Simulation summary

Crystal	Symmetry	Functional	RPA underestimation of the cohesive energy [eV atom⁻¹]
BaSr2MgSi2O8	P-3m1, #164	derived from diffusion Monte Carlo on cohesion (with LDA's fixed nodes) and from the RPA on formation and cohesion (on r²SCAN's orbitals)	0.22